DFT results

With r²SCAN, we obtain for CaLa3Pd12 (P4/mmm) a 450 nm reflectance of 47 %, a 550 nm reflectance of 49 %, a 633 nm reflectance of 47 % and a 650 nm reflectance of 46 %. With r2SCAN+rVV10 with HSE06 band edges, we obtain for InAs(110) deposited on Li3N(10-10) an Ev(InAs) - Ev(Li3N) of -0.324 eV and an Ec(InAs) - Ec(Li3N) of -2.04 eV. Calculations on Ir2MgSi2 (P4/nmm) with r²SCAN yield a Drude plasma energy ħΩ_p of 4.48 eV, a Fermi-surface rms average of vF of 6.93 ×10⁵ m/s, a ρ0 × λ of 18.4 ×10⁻¹⁶ Ω m², a ħω_p,min of 2.98 eV, a highest plasma frequency ωp in any direction of 5.07 eV and a resistivity × MFP along the best axis of 14.7 ×10⁻¹⁶ Ω m². With r²SCAN, we obtain for OSc2 (I41/amd) a Drude plasma energy of 2.6 eV, a root mean square electron velocity on the Fermi surface of 0.33 ×10⁶ m/s, a DOS at EF summed over both spin channels of 0.37 per eV per atom, an Eliashberg coupling constant λ of 0.27, a λtr of 0.30 and a median phonon energy weighted by α_tr²F(ω)/ω of 26 meV. With r²SCAN, we obtain for HfMn2Ni9 (P4/mmm) a volume of 12 Å³ per atom. With r²SCAN, we obtain for GeHf4N2 (Cmcm) a dNN(Hf–N) of 2.20 angstrom and a dNN(Hf–Ge) of 2.63 angstrom. With PBEsol, we obtain for AgTe2Y (P2/m) a density of 6.298 g/cm^3, a mean nearest-neighbour (NN) spacing of 2.822 angstrom, a lattice parameter a of 7.125 angstrom, a b lattice parameter of 4.410 angstrom, a unit-cell edge length c of 7.588 angstrom and an angle between the a and c axes of the conventional cell of 91.27 °. When AgTe2Y (trigonal, CuScS2 type, P3m1) is measured, the density is 6.6 g/cm³ (X-ray). Calculations on Ca2CrO6Sb (P21/m) with r2SCAN+U yield a stiffness coefficient c46 of 0.1 GPa. With PET-OMat-S (machine-learned potential), we obtain for Cu2SiSe3 (Imm2) a lowest zone-center optical phonon frequency (negative if imaginary) of 56.01 cm⁻¹, an isotropic average of the lattice thermal conductivity tensor at room temperature of 3.592 W/(m K) and an orientation-averaged phonon thermal conductivity at room temperature for isotopically pure material of 3.632 W/(m K). With r2SCAN + spin-orbit coupling, we obtain for Fe8NiY3 (R-3m) a mL(Ni) with spins along the c direction of 0.048 μ_B and a μ_orb of Ni (spins ∥ a) of 0.050 μ_B. Calculations on N8Na4ScU3 (R-3m) with r²SCAN yield an EFG tensor eigenvalue Vzz for Sc of 4.19 ×10²¹ V/m², an EFG asymmetry parameter η at the Sc site of 0.22, an absolute value of the nuclear quadrupole coupling constant of scandium of 22.3 MHz and a highest NQR transition frequency for Sc of 4.76 MHz. With r2SCAN+rVV10 with HSE06 band edges, we obtain for the In vacancy in AlIn3Sb4 (P-43m) (at the chemical potential limit most favorable to the defect) (remark: further charges may be stable) an energy of formation for net charge +1 with the electron chemical potential at the VBM of 2.20 eV, an energy of formation for net charge 0 with the electron chemical potential at the VBM of 2.86 eV, an energy of formation for net charge -1 with the electron chemical potential at the VBM of 2.97 eV, an energy of formation for net charge -2 with the electron chemical potential at the VBM of 3.28 eV and an energy of formation for net charge -3 with the electron chemical potential at the VBM of 3.67 eV. With r2SCAN with HSE06 band edges, we obtain for the N vacancy in Hf3N2O3 (Cm) (site 2a: 0.16 0 0.51) (remark: further charges may be stable) a N_unpaired (q = +3) of 0.00, a N_unpaired (q = +2) of 1, a N_unpaired (q = +1) of 0.00, a N_unpaired (q = 0) of 1, a N_unpaired (q = -1) of 2 and a N_unpaired (q = -2) of 1. Calculations on SrLa3In4 (P4/mmm) with r²SCAN yield a bulk modulus of 46 GPa. With r²SCAN, we obtain for K4Ca(CN2)3 (R-3m) a formation energy from the elements of -0.7 eV atom⁻¹. Calculations on Cu4Ge4Lu3 (Immm) with r²SCAN yield a volume of 17 Å³ per atom. With r2SCAN+rVV10, we obtain for P63/mmc K3Sb(0001) on F-43m InP(110) an ideal work of separation of 0.395 J m-2, a shortest interfacial contact distance of 2.91 angstrom and an interface dipole of -2.08 eV. With HSE06, we obtain for Magnéli phase O7Ti4 (structure from r2SCAN with a Hubbard U correction) a theoretical smallest direct band-gap energy Eg,dir of 1.25 eV. Calculations on F-43m InP(110) on R-3m BaTiF6(01-12) with r2SCAN+rVV10 yield an ideal work of separation of 0.374 J m-2, a shortest interfacial contact distance of 2.27 angstrom and an interface dipole of 0.617 eV. With r2SCAN+rVV10, we obtain for Cd3Te4Zn (I-42m) a bulk modulus of 45 GPa. With r2SCAN+U, we obtain for AsBiMnO5 (P-1) (300 K) a third- to second-order force ratio F3/F2 in percent at classical thermal displacements of 16, a percent of heat-carrying phonon scattering due to four-phonon processes of 7 and a percentage contribution of tunneling to thermal conductivity of 9. With r2SCAN with HSE06 band edges, we obtain for a native As interstitial in As2GeO4 (P21/c) (remark: further charges may be stable) a zero-phonon line (ZPL) for hole capture at q = -3 of 2.32 eV, a lattice relaxation energy for hole capture by the -3 charge state of 0.99 eV, a luminescence band maximum for radiative capture of a hole by the defect with charge -3 of 1.33 eV and a PL band width W(300 K) for hole capture by the -3 state of 0.57 eV. With r²SCAN, we obtain for GeO2 (I-4m2) a wavenumber of the most intense infrared band of 845 cm⁻¹, an integrated IR intensity (strongest peak) of 834 km/mol, a total IR intensity of 1740 km/mol and a highest infrared-active longitudinal optical mode frequency of 968 cm⁻¹. With r2SCAN+rVV10 with HSE06 band edges, we obtain for R-3m Ba2NF(10-14) on Cmc21 Cs2Se3(010) an Ev(Ba2NF) - Ev(Cs2Se3) of 0.718 eV and an Ec(Ba2NF) - Ec(Cs2Se3) of 0.919 eV. With r²SCAN, we obtain for As2LaRhRu (I-4m2) a Rh 4d PDOS per atom integrated over occupied states of 8.2, a DOS-weighted average of E − EF over occupied Rh 4d states of -3.28 eV, an As 4s PDOS per atom integrated over occupied states of 1.5, a DOS-weighted average of E − EF over occupied As 4s states of -12.17 eV, an As 4p PDOS per atom integrated over occupied states of 3.4 and a DOS-weighted average of E − EF over occupied As 4p states of -4.51 eV. Calculations on Ag2RhSr4 (C2/m) with r²SCAN yield a formation energy from the elements of -0.2 eV atom⁻¹. Calculations on Ca2FeO6V (P21/c) with r²SCAN yield a site-averaged Fe spin moment (incl. induced contributions) of 4.92 μ_B. With HSE12, we obtain for a 2D sheet of Ga2In6Se7Te (Cm) (1L) a theoretical VBM–CBM gap of 2.6 eV. Calculations on VB3 (C2/m) with r²SCAN yield a volume of 8 Å³ per atom. Calculations on I7Sb3Se (P3m1) with r2SCAN+rVV10 yield a theoretical min. direct gap (incl. SOC) of 1.57 eV. Calculations on AuBaTe3Tm (Cmcm) with r2SCAN+rVV10 shifted to the HSE06 gap (remark: 4f levels left out) yield a theoretical absorption threshold measured from the band-gap energy of 0.70 eV, an absorption threshold for vertical transitions at α = 10 μm⁻¹ of 2.86 eV, an α_dir(589 nm) of 3.7 per μm and an ideal PCE at 0.5 μm absorber thickness (direct transitions only) of 18.3 %. Calculations on AgCu2KTe2 (C2/m) with r2SCAN+rVV10 yield a volume of 24 Å³ per atom.